Formula	Symmetry	Theory	Result
Li4Au	I4/m	SevenNet-l3i5 (machine-learned potential)	conventional cell volume (Z = 2) 164.5 Å³
GaAg2Li	Fm-3m	r2SCAN meta-GGA	conventional cell volume 249.9 Å³; number of formula units Z 4; volume per atom 15.62 Å³
MnCl3 (manganic chloride)	C2/c	r2SCAN+U	conventional cell volume (Z = 4) 357.3 Å³; volume per atom 22.33 Å³
LiCuVO4	Imma	r2SCAN+U	conventional cell volume (Z = 4) 283.6 Å³; volume per atom 10.13 Å³